Computed values

* NaMn2SbTe (P1): r2SCAN+rVV10 unit cell volume (10 atoms) 268.6 Å³
* Cd3ZnSe4 (I-42m): MACE-MPA-0 (machine-learned potential) unit cell volume 455.3 Å³, number of formula units Z 2, volume per atom 28.46 Å³